BaNi [P6$_{3}$/mmc]
functional: DFT (PBEsol)
volume: 25.7 Å³/atom